Crystal, Space group, Theory, Result
Ni6IrPt, P4/mmm, r2SCAN, average net Bader charge per Ni atom 0.21 e; average net Bader charge per Ir atom -0.55 e; average net Bader charge per Pt atom -0.70 e
Cu2F3, P-1, r2SCAN+U, E_hull 111 meV per atom; calculated density 4.87 g/cc